Simulation summary

Q: What does r2SCAN + SOC give for holes in LaAgOTe in P4/nmm?
A: The Seebeck coefficient at 300 K (doping 1e+18 per cm³) is 411 μV/K, the Seebeck coefficient at 300 K (doping 1e+19 per cm³) is 222 μV/K, the Seebeck coefficient at 300 K (doping 1e+20 per cm³) is 90 μV/K and the Seebeck coefficient at 300 K (doping 1e+21 per cm³) is 34 μV/K.

Q: What does r2SCAN meta-GGA give for Co<sub>4</sub>MnTi<sub>3</sub> in No. 166?
A: The nearest neighbours (Ti–Co) is 2.52 Å and the nearest neighbours (Mn–Co) is 2.57 Å.

Task: estimate the HSE06 + SOC result for AlAs0.1875Sb0.8125/Al0.5Ga0.5Sb on GaSb(001).
Answer: electron barrier from the first layer into the second 0.0633 eV, hole barrier from the first layer into the second -0.320 eV, calculated first layer's gap 1.44 eV and calculated second layer's gap 1.18 eV

Q: What does r2SCAN meta-GGA give for Sc<sub>4</sub>CS in No. 74?
A: The bulk modulus is 75 GPa.

Task: estimate the r2SCAN meta-GGA result for ordered Mg<sub>0.75</sub>Zn<sub>0.25</sub> in No. 63.
Answer: plasma frequency 6.18 eV, rms Fermi velocity 9.18 ×10⁵ m/s, resistivity times mean free path 12.6 ×10⁻¹⁶ Ω m², lowest plasma frequency 5.95 eV, highest plasma frequency 6.32 eV and resistivity times mean free path along best axis 12.0 ×10⁻¹⁶ Ω m²

Q: What does r2SCAN meta-GGA give for Ir<sub>4</sub>Ce<sub>2</sub>GeSi<sub>3</sub> in No. 115?
A: The plasma frequency is 3.10 eV, the rms Fermi velocity is 3.06 ×10⁵ m/s, the resistivity times mean free path is 18.7 ×10⁻¹⁶ Ω m², the lowest plasma frequency is 0.98 eV, the highest plasma frequency is 3.73 eV and the resistivity times mean free path along best axis is 13.1 ×10⁻¹⁶ Ω m².

Task: estimate the r2SCAN meta-GGA result for Sn<sub>3</sub>Eu(100) surface in No. 221 (terminated by a half layer of EuSn, with 2 Sn beneath).
Answer: outer atoms move out from slab middle (Eu) -0.29 Å and outer atoms move out from slab middle (Sn) -0.37 Å

Task: estimate the r2SCAN meta-GGA result for TiGa6 in P63/mmc.
Answer: plasma frequency 5.06 eV, rms Fermi velocity 6.57 ×10⁵ m/s, resistivity times mean free path 14.1 ×10⁻¹⁶ Ω m², lowest plasma frequency 3.86 eV, highest plasma frequency 5.56 eV and resistivity times mean free path along best axis 11.8 ×10⁻¹⁶ Ω m²

Q: What does r2SCAN+rVV10 give for In<sub>4</sub>SnS<sub>7</sub> in No. 164?
A: The lowest optical phonon at the zone centre (negative if imaginary) is -85.84 cm⁻¹.

Q: What does r2SCAN meta-GGA give for SrSi<sub>2</sub> in No. 164?
A: The resistivity from phonons at 300 K (in the basal plane) is 22.05 μΩ cm, the resistivity from phonons at 300 K (along c) is 35.27 μΩ cm, the electron-phonon coupling constant λ is 0.204 and the electrons' mean free path at 300 K is 17.45 nm.

Task: estimate the r2SCAN meta-GGA result for Tm2Au2Sn in P42/mnm.
Answer: interband ε2 (3 eV) 14 and interband ε2 (5 eV) 5.4

Task: estimate the r2SCAN and r2SCAN+rVV10 result for K2Se2 in P-62m (remark: signs depend on the cell's orientation).
Answer: electrons' part of the Pockels coefficient (r11) 0.04 pm/V

Task: estimate the HSE06 hybrid DFT result for Sn<sub>2</sub>In<sub>2</sub>TlCl<sub>7</sub> in No. 12.
Answer: calculated layer band gap 3.42 eV

Task: estimate the r2SCAN meta-GGA result for ZrTa<sub>2</sub>Si<sub>6</sub> in No. 21.
Answer: calculated band gap 0.0 eV

Task: estimate the r2SCAN+U result for a (01-1) slab of pyroxmangite (MnSiO<sub>3</sub>).
Answer: surface energy 0.7 J/m2

Task: estimate the r2SCAN meta-GGA result for ZnPdZr in No. 189.
Answer: width of hyperbolic range 0.00 eV and mean interband ε2 from 800 to 2500 nm 37